Calculations on Mg2ZnO3 in P-3m1 with r2SCAN meta-GGA yield a closest Mg–O contact distance of 2.10 Å and a closest Zn–O contact distance of 2.13 Å.